Simulation summary

* YCu₂F₈ in I422: r2SCAN states at the Fermi level 0.59 per eV per atom
* Sc₁₀Ge₃Sb₃ in P-62m: r2SCAN plasma frequency 2.07 eV, rms Fermi velocity 2.21 ×10⁵ m/s, resistivity times mean free path 27.0 ×10⁻¹⁶ Ω m², lowest plasma frequency 2.03 eV, highest plasma frequency 2.09 eV, resistivity times mean free path along best axis 26.6 ×10⁻¹⁶ Ω m²
* Ta4Mn5CoAl2 in C2/m: r2SCAN net magnetic moment 0.3 μB per atom
* CaZrGeO₅ in P-1: HSE06 theoretical band gap 5.7 eV
* CrFeIrPt in Pmm2, 2/2 SL: PBEsol+DMFT (remark: not the ground state) largest lasting moment of a d shell in the paramagnet 3.608 μB, largest instantaneous moment of a d shell 3.830 μB
* Mg₅ZnO₆ in P-3m1: PBEsol+D3 volume 9 Å³ per atom
* YNiRhGe2 in P4/nmm: r2SCAN plasma frequency 4.03 eV, rms Fermi velocity 5.56 ×10⁵ m/s, resistivity times mean free path 17.4 ×10⁻¹⁶ Ω m², lowest plasma frequency 2.46 eV, highest plasma frequency 4.61 eV, resistivity times mean free path along best axis 13.3 ×10⁻¹⁶ Ω m²
* FeInCr2O8 in C2/m: HSE06 theoretical band gap 1.1 eV
* K2Cd(SeCN)4·2H2O in C2/c: r2SCAN+rVV10 field gradient Vzz (O) -13.0 ×10²¹ V/m², field gradient's asymmetry (O) 0.90, quadrupole coupling size (O) 8.05 MHz, highest NQR line (O) 2.16 MHz
* GaVO₄ in I-4, negative charge carriers (e⁻): HSE06 with spin–orbit coupling Seebeck coefficient at 300 K (doping 1e+18 per cm³) -579 μV/K, Seebeck coefficient at 300 K (doping 1e+19 per cm³) -382 μV/K, Seebeck coefficient at 300 K (doping 1e+20 per cm³) -194 μV/K, Seebeck coefficient at 300 K (doping 1e+21 per cm³) -60 μV/K
* K₂CuP₂O₇ in Pnma: r2SCAN mean electron effective mass 14.00 electron masses
* NaInSe₂ in R-3m: r2SCAN with spin–orbit coupling undoped conductivity over relaxation time (a, 900 K) 0.0032 ×10¹⁸ per Ω m s, undoped conductivity over relaxation time (c, 900 K) 0.0015 ×10¹⁸ per Ω m s
* Tl₂VI₂Br₄ in Immm: r2SCAN+U+rVV10 electron mass (along b) 8.3 m_e, electron mass (along a) 9.0 m_e, electron mass (along c) 9.3 m_e
* Rh₆Zn₅Sb in Immm: r2SCAN interband ε2 (0.5 eV) 22, interband ε2 (0.75 eV) 20, interband ε2 (1 eV) 18, interband ε2 (1.25 eV) 17, interband ε2 (1.5 eV) 19, interband ε2 (2 eV) 18
* SrAu2SiSe4 in I222: r2SCAN+rVV10 elastic constant (C44) 6.6 GPa, elastic constant (C55) 15.9 GPa, elastic constant (C66) 8.6 GPa
* AgAuZn4 in C2/m: r2SCAN elastic constant (C44) 55.8 GPa, elastic constant (C55) 1.1 GPa, elastic constant (C66) 60.6 GPa, elastic constant (C15) 4.4 GPa, elastic constant (C25) -4.4 GPa, elastic constant (C35) -1.3 GPa
* CaRhSn in Pnma: r2SCAN nearest neighbours (Rh–Sn) 2.68 Å, nearest neighbours (Ca–Rh) 3.03 Å
* C₁₂H₃₆AgBiI₁₂N₄ in P-1: r2SCAN+rVV10 nearest neighbours (N–H) 1.03 Å, nearest neighbours (C–H) 1.09 Å, nearest neighbours (C–I) 2.16 Å, nearest neighbours (H–I) 2.62 Å, nearest neighbours (Ag–I) 2.71 Å, nearest neighbours (Bi–I) 3.08 Å
* Mn₅ZnGa₄ in P4/mmm: r2SCAN+DMFT at 600 K with a fixed double counting magnetic ions' share of the states at the poorer edge of the gap by DMFT, taken as 0 if there is no gap or a wide band sets it 0.00 %, mean lasting moment of the Mn atoms by DMFT 2.90 μB
* TlInTe₂(110)/KInTe₂(110), lattice match 2: r2SCAN+rVV10 with HSE06 band edges valence offset (film less substrate) 0.589 eV, conduction offset (film less substrate) -0.108 eV
* Mg₂VO₃ in P-3m1, temperature: 300 K: r2SCAN+U lattice thermal conductivity within one 100 nm grain (a) 24 W/(m K), lattice thermal conductivity within one 100 nm grain (b) 24 W/(m K), lattice thermal conductivity within one 100 nm grain (c) 13 W/(m K)
* NbS in P3m1, F_S defect, substituted fraction x = 1/18: HSE06 substitution energy 0.2 eV
* HfIrCu₄ in F-43m: r2SCAN elastic constant (C11) 314 GPa, elastic constant (C12) 145 GPa, elastic constant (C44) 65.3 GPa
* Mn3PdNi4 in Pmm2: r2SCAN (remark: not the ground state) density of states within about 0.2 eV of the Fermi level 0.655 states/eV per atom, spin polarisation near the Fermi level -54.56 %, largest spin moment on one atom 4.022 μB
* ordered ZnGe₀.₅Si₀.₅N₂ in P2₁: r2SCAN bulk modulus 200 GPa
* NaCl·2H₂O in P2₁/c, negative charge carriers (e⁻): r2SCAN with spin–orbit coupling Seebeck coefficient at 900 K (doping 1e+18 per cm³) -543 μV/K, Seebeck coefficient at 900 K (doping 1e+19 per cm³) -346 μV/K, Seebeck coefficient at 900 K (doping 1e+20 per cm³) -163 μV/K
* Mn₃FePt₄ in P2/m, with the lattice vectors of Mn₃FeNi₄: PBEsol net magnetic moment 1.5 μB per atom
* C24H18Cu2I2N4O3 in C2: r2SCAN+rVV10 gap slope with pressure -35.9 meV/GPa, theoretical gap slope with log volume 0.62 eV, theoretical least direct gap slope with log volume 0.62 eV, hydrostatic bulk modulus 17.2 GPa
* Sr3Cu3Zn2 in Cmcm: r2SCAN field gradient Vzz (Zn) 5.42 ×10²¹ V/m², field gradient's asymmetry (Zn) 0.03, quadrupole coupling size (Zn) 16.0 MHz, highest NQR line (Zn) 4.80 MHz
* Li₂La₂Si₃ in Cmcm, negative charge carriers (e⁻): HSE06 with spin–orbit coupling highest power factor over relaxation time (300 K) 9.1 ×10¹⁰ W/(m K² s), highest power factor over relaxation time (600 K) 16 ×10¹⁰ W/(m K² s), highest power factor over relaxation time (900 K) 15 ×10¹⁰ W/(m K² s)
* Ti₄Nb₄Mo₄CoCu₃ in P-43m: HSE06 formation energy 0.0 eV per atom
* ZrGeSb in P4/nmm: r2SCAN, harmonic lowest optical phonon at Γ (negative if imaginary) by r2SCAN 97 cm⁻¹, highest phonon at Γ without the LO shift by r2SCAN 213 cm⁻¹, lowest phonon among the waves that double the cell (negative if imaginary) by r2SCAN 56 cm⁻¹, most imaginary phonon (negative, or 0 if there is none) by r2SCAN 0 cm⁻¹, top of the phonon spectrum by r2SCAN 218 cm⁻¹, mean phonon frequency by r2SCAN 150 cm⁻¹